Within PET-MAD-S 1.6 (machine-learned potential), mercury lead tin sulfide (Hg$_2$Pb$_3$SnS$_6$) in P3m1, #156 is found to have a volume of the conventional unit cell of 293.3 Å³, a number of formula units Z of 1 and a volume per atom of 24.44 Å³.
Within Stillinger-Weber (force field), hexagonal CdTe is found to have a unit cell volume of 135.9 Å³ and a number of atoms in the cell of 4.
Within PET-OMAD-S (machine-learned potential), magnesium zinc selenide (MgZnSe$_2$) in Cm, #8 is found to have a volume of the conventional unit cell of 387.7 Å³ and a number of formula units Z of 4.
Rb$_2$SiTeO$_6$ in P-31c, #163 was studied in r2SCAN+rVV10, where its volume of the conventional unit cell equals 290.0 Å³, its number of formula units Z equals 2 and its volume per atom equals 14.50 Å³.
Within r2SCAN+rVV10, NpSeBr in Pmmn, #59 is found to have a volume of the conventional unit cell of 195.4 Å³, a number of atoms in the cell of 6 and a volume per atom of 32.56 Å³.
Within HSEsol, VIr intermetallic in Pm-3m, #221 is found to have a cell volume of 27.52 Å³ and a number of atoms in the cell of 2.
ytterbium nickel arsenide (Yb$_2$Ni$_{12}$As$_7$) in P-6, #174 was studied in r2SCAN, where its unit-cell volume (21 atoms) equals 283.3 Å³.
Within PBE, hawleyite (CdS) is found to have a cell volume V of 208.8 Å³ and a number of formula units Z of 4.
AgBTe2 in C2/m was studied in PBEsol, where its unit cell volume equals 378.1 Å³ and its number of formula units Z equals 4.
AgZnBi intermetallic in C2/m, #12 was studied in r2SCAN+SOC, where its conventional cell volume equals 278.9 Å³ and its number of formula units Z equals 4.
TaNbCo2P2 in Pmn21 was studied in SOGGA11, where its unit-cell volume equals 157.8 Å³, its number of formula units Z equals 2 and its volume per atom equals 13.15 Å³.
Within PBEsol, Au in Fm-3m, #225 is found to have a unit cell volume of 67.78 Å³ and a number of atoms in the cell of 4.
Within r2SCAN+U, Li$_3$V(PO$_4$)$_2$ in P-1, #2 is found to have a volume of the unit cell of 135.0 Å³ and a number of atoms in the cell of 14.
rubidium yttrium scandium sulfide (Rb$_3$Y$_2$ScS$_6$) in C2/m, #12 was studied in r2SCAN+rVV10, where its unit-cell volume (Z = 2) equals 623.5 Å³ and its volume per atom equals 25.98 Å³.
MnFe intermetallic in P4/mmm, #123 was studied in SevenNet-0 (machine-learned potential), where its cell volume equals 21.03 Å³ and its number of atoms in the cell equals 2.
Within r2SCAN, hafnium molybdenum silicide (Hf$_6$MoSi) in Pm-3, #200 is found to have a volume of the conventional unit cell (Z = 1) of 158.5 Å³.